{"compound": "monoclinic Al2Si2O7", "space_group": "C2/m", "method": "hybrid DFT (HSE06)", "density [g/cm³]": 3.447, "mean distance to the nearest neighbour [Å]": 1.665, "lattice constant a [Å]": 5.943, "lattice constant b [Å]": 7.997, "lattice constant c [Å]": 4.628, "β of the conventional cell [°]": 103.3, "measured": "Al2Si2O7 (metakaolinite): density = 2.6 g/cm³ (298 K)"}